Q: What does r2SCAN give for BaNiSe2 [P4/nmm]?
A: The quadrupole coupling size (Ni) is 11.2 MHz and the highest NQR line (Ni) is 5.59 MHz.

Task: estimate the r2SCAN+rVV10 result for NaRuCl6 [R-3m].
Answer: quadrupole coupling size (Ru) 9.85 MHz, highest NQR line (Ru) 2.95 MHz, field gradient Vzz (Cl) 18.8 ×10²¹ V/m², field gradient's asymmetry (Cl) 0.12, quadrupole coupling size (Cl) 37.2 MHz and highest NQR line (Cl) 18.7 MHz

Q: What does r2SCAN give for NbZn2Ga [P4/mmm, #123]?
A: The quadrupole coupling size (Zn) is 18.5 MHz, the highest NQR line (Zn) is 5.41 MHz, the field gradient Vzz (Ga) is 9.80 ×10²¹ V/m², the field gradient's asymmetry (Ga) is 0.00, the quadrupole coupling size (Ga) is 40.5 MHz and the highest NQR line (Ga) is 20.3 MHz.

Task: estimate the r2SCAN result for K3CaMg2H9 [P-3m1].
Answer: quadrupole coupling size (Mg) 0.359 MHz and highest NQR line (Mg) 0.108 MHz